DFT results

We ran r2SCAN+rVV10 on CuSnF6 (P-31c) and found that its magnetic moment is 0.12 μB per atom.